[r²SCAN+SOC] cubic LaCuO₃: unit cell volume = 56.66 Å³, number of formula units Z = 1
[DFT-PBEsol] ScPtNiIn [I4̄m2]: unit cell volume (Z = 2) = 128.9 Å³
[PET-OMAD-S (machine-learned potential)] Hf₂AlSi₂ [C2/m]: unit cell volume = 164.1 Å³, number of formula units Z = 2, volume per atom = 16.41 Å³
[DFT (LDA)] CH2Br2 [C2/c]: unit cell volume (Z = 8) = 645.3 Å³